Computed values

DFT-HSE06 run on carbon (C) (#227), Vac_C center finished: trap level E_t − E_v (+/2+) = 0.39 eV, trap depth E_c − E_t (+/2+) = 4.92 eV, trap level E_t − E_v (0/+) = 0.98 eV, trap depth E_c − E_t (0/+) = 4.32 eV, trap level E_t − E_v (-/0) = 2.06 eV, trap depth E_c − E_t (-/0) = 3.25 eV
DFT-r2SCAN run on amorphous Si3N4, Se on Si's site, mean over sites (remark: the same calculation in HSE06 failed its lab check in oxides; a learned potential made the glass) finished: trap level E_t − E_v (0/+) = -0.04 eV, trap level E_t − E_v (-/0) = 1.50 eV
r²SCAN with HSE06 band edges run on Ga2BaSi2O8 (#15), Ga_Si center, site 8f at 0.14 0.07 0.9 finished: trap level E_t − E_v (-/0) = 1.97 eV, trap depth E_c − E_t (-/0) = 4.03 eV
DD-RSH-CAM run on Cd3HgTe4 (#115), In_Cd center, site 2f at 0.5 0.5 0.25 finished: trap level E_t − E_v (0/+) = 1.44 eV, trap depth E_c − E_t (0/+) = 0.00 eV
r²SCAN with HSE06 band edges run on pyrite-type GeN2 (#205), Si_N center finished: trap level E_t − E_v (-/0) = 1.09 eV, trap depth E_c − E_t (-/0) = 2.77 eV
DD-RSH-CAM run on SnKPS4 (#14), Vac_S center, site 4e at 0.13 0.08 0.93 (remark: further charges may be stable) finished: trap level E_t − E_v (0/2+) = 0.94 eV, trap depth E_c − E_t (0/2+) = 2.17 eV
DD-RSH-CAM run on In2Bi4S9 (#165), Sn_Bi center, site 4d at 1/3 2/3 0.02 (remark: further charges may be stable) finished: trap level E_t − E_v (-/+) = 0.72 eV, trap depth E_c − E_t (-/+) = 0.52 eV
r²SCAN with HSE06 band edges run on HgBeS2 (Pna21), Li on Hg's site finished: trap level E_t − E_v (-/+) = 0.47 eV, trap depth E_c − E_t (-/+) = 2.10 eV
DFT-HSE06 run on CdHgS2 (#31), F_S center, site 2a at 0 0.42 0.12 finished: trap level E_t − E_v (0/+) = 1.24 eV, trap depth E_c − E_t (0/+) = 0.00 eV
r²SCAN with HSE06 band edges run on 6H-perovskite MgBa3Sb2O9, Vac_Sb center finished: trap level E_t − E_v (+/2+) = 1.20 eV, trap depth E_c − E_t (+/2+) = 3.61 eV, trap level E_t − E_v (0/+) = 1.25 eV, trap depth E_c − E_t (0/+) = 3.57 eV
DFT-HSE06 run on NbBaSbO6 (#163), Vac_Sb center finished: trap level E_t − E_v (5-/3-) = 3.50 eV, trap depth E_c − E_t (5-/3-) = 0.71 eV
DFT-HSE06 run on MgSi2B12 (#62), Sb_Si center, site 4c at 0.42 0.25 0.1 (remark: further charges may be stable) finished: trap level E_t − E_v (0/+) = 2.55 eV, trap depth E_c − E_t (0/+) = 0.09 eV
DFT-r2SCAN run on HZO (HfZrO4) (#7), (Sc_Hf–Ti_Hf) defect complex, an ordered alloy (remark: the host may rearrange around Sc_Hf–Ti_Hf(+1)) finished: trap level E_t − E_v (0/+) = -0.13 eV
DFT-r2SCAN run on 4H-silicon carbide, (B_C–C_i) defect complex (remark: B_C–C_i(+3) has rearranged away from the named sites; B_C–C_i(+2) has rearranged away from the named sites) finished: trap level E_t − E_v (2+/3+) = 0.52 eV
DFT-HSE06 run on B-Ta2O5 (C2/c), interstitial Ti (remark: further charges may be stable) finished: trap level E_t − E_v (0/+) = 4.31 eV, trap depth E_c − E_t (0/+) = 0.39 eV
DFT-r2SCAN run on h-boron nitride, (B_N–Mg_B) defect complex finished: trap level E_t − E_v (+/2+) = 1.50 eV, trap level E_t − E_v (0/+) = 2.10 eV, trap level E_t − E_v (-/0) = 2.45 eV